Simulation summary

Within DFT (PBEsol), Ag2SrSi2 [I4/mmm, No. 139] is found to have a unit cell volume of 195.6 Å³ and a number of formula units Z of 2. Within AM05, BiZn2S [R-3m, No. 166] is found to have a unit cell volume (hexagonal axes) of 240.9 Å³ and a number of formula units Z of 3. Ca4AgSnN2 [Amm2] was studied in r2SCAN meta-GGA, where its unit cell volume (Z = 2) equals 341.7 Å³. Within HISS, TiSc2O [Cmmm, No. 65] is found to have a unit cell volume of 127.2 Å³ and a number of atoms in the cell of 8. ZnNaGe [P63/mmc, No. 194] was studied in r2SCAN meta-GGA, where its unit cell volume equals 116.3 Å³ and its number of atoms in the cell equals 6. PdNi3Ge2 [P4mm] was studied in mBEEF, where its unit cell volume (6 atoms) equals 75.60 Å³. Ag3Cu5Ti [Imm2, No. 44] was studied in r2SCAN meta-GGA, where its unit cell volume equals 253.4 Å³ and its number of atoms in the cell equals 18. Within DFT (PBEsol), orthorhombic ruthenium ditelluride is found to have a unit cell volume (Z = 2) of 135.0 Å³.